DFT results

compound; method; remark; result
YNiBi(110)/ZrSe3(001) stack; r2SCAN+rVV10; -; "work of separation 1.24 J/m²; shortest distance across 2.38 Å"
Re(0001)/Hf3Si2(110) stack; r2SCAN+rVV10; -; "work of separation 4.79 J/m²; shortest distance across 2.35 Å; contact potential 0.66 eV"
TaS2(0001)/LiI(100) stack; r2SCAN+rVV10; this method failed a lab check: work of separation; work of separation 0.232 J/m²
P-3m1 Nd2O3(0001) on Pbam Ca2SnO4(010); r2SCAN+rVV10; -; "work of separation 1.73 J/m²; shortest distance across 2.04 Å; interface dipole -0.737 eV"
SmRh(111)/PtSi(101) stack; r2SCAN+rVV10; -; "work of separation 3.32 J/m²; shortest distance across 2.30 Å; contact potential -1.40 eV"
MgTe(10-10)/Na3OCl(100) stack; r2SCAN+rVV10; -; "work of separation 0.89 J/m²; shortest distance across 1.93 Å; interface dipole 2.14 eV"
Ag(111)/Ba3V2O8(0001) stack; r2SCAN+rVV10; this method failed a lab check: work of separation; work of separation 0.440 J/m²
R-3m CaCN2(01-12) on Fm-3m PbS(110); r2SCAN+rVV10; -; "work of separation 0.418 J/m²; shortest distance across 2.59 Å; interface dipole -0.246 eV"
LaScO3(100) (orthorhombic perovskite structure)–Rh(001) interface; r2SCAN+rVV10; this method failed a lab check: a work of adhesion's change between two substrates; "work of separation 1.94 J/m²; work of adhesion (at most twice the metal's surface energy) 1.94 J/m²; contact angle 112 degrees"
Si-terminated La2SiO5(010) (X1 oxyorthosilicate structure)–Ag(111) interface; r2SCAN+rVV10; this method failed a lab check: a work of adhesion's change between two substrates; "work of separation 0.69 J/m²; work of adhesion (at most twice the metal's surface energy) 0.69 J/m²; contact angle 116 degrees"
Pt2Si(101) (ThH2 structure)–Cr(110) interface; r2SCAN+rVV10; -; "work of separation 3.69 J/m²; work of adhesion (at most twice the metal's surface energy) 3.69 J/m²; contact angle 80 degrees; spacing 2.08 Å"
Fm-3m SnF3(110) on P63/mmc MoSe2(0001); r2SCAN+rVV10; -; "work of separation 0.210 J/m²; shortest distance across 3.08 Å; interface dipole 0.109 eV"
monoclinic HfZrO4(10-2) [ferroelectric hafnia (210)]/ZnGeN2(010) stack; r2SCAN+rVV10; -; "work of separation 1.91 J/m²; shortest distance across 1.81 Å; interface dipole -0.63 eV"
cubic ZnS(110)/NaInS2(10-14) stack; r2SCAN+rVV10; -; "work of separation 0.585 J/m²; shortest distance across 2.45 Å; interface dipole 1.43 eV"
ScTe(10-11)/bcc W(110) stack, lattice match 2; r2SCAN+rVV10; -; "work of separation 2.77 J/m²; shortest distance across 2.67 Å; contact potential -1.46 eV"
MgGeAs2(001)/Cu3TaTe4(100) stack; r2SCAN+rVV10; -; "work of separation 0.70 J/m²; shortest distance across 2.48 Å; interface dipole 0.27 eV"
RbH(100)/c-BN(110) stack; r2SCAN+rVV10; -; "work of separation 0.77 J/m²; shortest distance across 1.23 Å; interface dipole -2.70 eV"
Fe3Si(111)/rhombohedral Al2O3(0001) stack; r2SCAN+rVV10; this method failed a lab check: work of separation; work of separation 1.86 J/m²
MgO(100)/AgInO2(01-12) stack; r2SCAN+rVV10; -; "work of separation 0.897 J/m²; shortest distance across 2.15 Å; interface dipole -0.846 eV"
Fm-3m K2S(110) on Pm-3m BaSnO3(110); r2SCAN+rVV10; -; "work of separation 1.08 J/m²; shortest distance across 2.43 Å; interface dipole -2.30 eV"
RbIO3(11-20)/Ge(110) stack; r2SCAN+rVV10; -; "work of separation 0.611 J/m²; shortest distance across 1.93 Å; interface dipole -1.43 eV"
InGaAs2(112) [zincblende (110)]/MoSe2(0001) stack; r2SCAN+rVV10; -; "work of separation 0.266 J/m²; shortest distance across 3.43 Å; interface dipole -0.0311 eV"
WP2(010)/Hf(10-10) stack; r2SCAN+rVV10; -; "work of separation 5.04 J/m²; shortest distance across 2.59 Å; contact potential 1.06 eV"
I4/mmm WSi2(110) on P63/mcm Zr5Si3(0001); r2SCAN+rVV10; -; "work of separation 3.99 J/m²; shortest distance across 2.38 Å; contact potential 1.24 eV"